Calculated properties

Compound & Space group & Theory & Remark & Result \\
\hline
W$_2$TaN$_3$ & R32 & optB88-vdW & - & unit cell volume (hexagonal axes) 188.8 Å³; number of atoms in the cell 18; volume per atom 10.49 Å³ \\
Al$_2$Ni & Fm$\bar{3}$m & SOGGA & - & unit cell volume 177.8 Å³; number of atoms in the cell 12 \\
GdRu2Si2 & I4/mmm & r2SCAN+rVV10 & - & unit cell volume 165.9 Å³; number of atoms in the cell 10; volume per atom 16.59 Å³ \\
Pt2Si & I4/mmm & PBE0 & - & unit cell volume 91.80 Å³; number of atoms in the cell 6 \\
MoZr$_2$Se$_3$Te$_3$ & P3m1 & r2SCAN+rVV10 & - & unit cell volume (9 atoms) 235.9 Å³ \\
BiTi8O7 & Cmmm & DFT (r2SCAN) & - & unit cell volume 397.1 Å³; number of formula units Z 2 \\
Sc$_2$La$_3$N$_5$ & C2/m & MACE-MPA-0+D3(BJ) (machine-learned potential) & - & unit cell volume 304.8 Å³; number of atoms in the cell 20 \\
TcAs$_4$ & P$\bar{1}$ & DFT (r2SCAN) & - & unit cell volume 194.2 Å³; number of atoms in the cell 10 \\
In$_2$CuAsSe$_2$ & I$\bar{4}$m2 & PET-MAD-S 1.6 (machine-learned potential) & - & unit cell volume (12 atoms) 309.5 Å³ \\
aluminium nitride (AlN) & F$\bar{4}$3m & PET-OMat-S (machine-learned potential) & - & unit cell volume (Z = 4) 85.31 Å³; volume per atom 10.66 Å³ \\
Fe2CoPt & Pmm2 & MACE-MPA-0 (machine-learned potential) & doubtful: it relaxed to a cell whose proportions differ from the given one's by over 8% & unit cell volume (12 atoms) 154.9 Å³ \\
Ti3Fe3Sn2 & P-6m2 & MACE-MPA-0 (machine-learned potential) & - & unit cell volume 129.6 Å³; number of atoms in the cell 8 \\
PbSnSi$_4$Ge$_6$ & Pm & optB88-vdW & - & unit cell volume 305.6 Å³; number of formula units Z 1 \\
WFrCl$_6$ & C2/c & r2SCAN+U+rVV10 & - & unit cell volume 918.1 Å³; number of atoms in the cell 32 \\
FrFeMo2O8 & P-3 & r2SCAN+U & - & unit cell volume (12 atoms) 227.9 Å³ \\
Cu2Ga2SO3 & Cm & SevenNet-0 (machine-learned potential) & - & unit cell volume (16 atoms) 198.7 Å³; volume per atom 12.42 Å³ \\
PtPdAgIn & Pmmm & HSEsol & - & unit cell volume (4 atoms) 64.51 Å³ \\
germanium(IV) selenide (GeSe$_2$) & P4$_2$/nmc & DFT (r2SCAN) & - & unit cell volume (6 atoms) 160.6 Å³ \\
Ga$_3$ZnAg$_4$Sr$_2$ & P$\bar{4}$m2 & DFT (r2SCAN) & - & unit cell volume 218.1 Å³; number of atoms in the cell 10 \\
CuNaK$_2$GeSi$_3$ & Pmn2$_1$ & DFT (r2SCAN) & - & unit cell volume 429.1 Å³; number of atoms in the cell 16; volume per atom 26.82 Å³ \\
Zr2N2Te & Immm & DFT (r2SCAN) & - & unit cell volume (Z = 2) 196.8 Å³ \\
Ga3B2As4Sb & R3m & DFT (r2SCAN) & - & unit cell volume (hexagonal axes, 30 atoms) 600.6 Å³; volume per atom 20.02 Å³ \\
PdCo$_4$Pt & P2/m & N12 & - & unit cell volume 73.32 Å³; number of atoms in the cell 6 \\
TiP-type zirconium monophosphide & - & DFT (r2SCAN) & - & unit cell volume 149.7 Å³; number of atoms in the cell 8; volume per atom 18.71 Å³ \\
Ti$_3$HfC$_2$N$_2$ & C2/m & PET-OMat-S (machine-learned potential) & - & unit cell volume (16 atoms) 168.0 Å³ \\
Ca2ZnWO6 & C2/m & DFT (r2SCAN) & - & unit cell volume 234.8 Å³; number of formula units Z 2; volume per atom 11.74 Å³ \\
cobalt digermanide (CoGe$_2$) & Fm$\bar{3}$m & SevenNet-0 (machine-learned potential) & - & unit cell volume (12 atoms) 182.7 Å³; volume per atom 15.22 Å³ \\
TiHfBa$_2$S$_6$ & P4mm & SevenNet-l3i5 (machine-learned potential) & - & unit cell volume 240.2 Å³; number of atoms in the cell 10; volume per atom 24.02 Å³ \\
AgHg2GaSe3S & Cm & hybrid DFT (HSE06) & - & unit cell volume 421.8 Å³; number of atoms in the cell 16; volume per atom 26.36 Å³ \\
ReTiV$_2$S$_8$ & Pmm2 & r2SCAN+D3(BJ) & - & unit cell volume (12 atoms) 211.1 Å³ \\
ZrSrSi$_2$O$_7$ & P2$_1$/c & DFT (r2SCAN) & - & unit cell volume 589.2 Å³; number of formula units Z 4 \\
Hf2Zr2Se3S2Te3 & Pm & optPBE-vdW & - & unit cell volume (12 atoms) 339.1 Å³ \\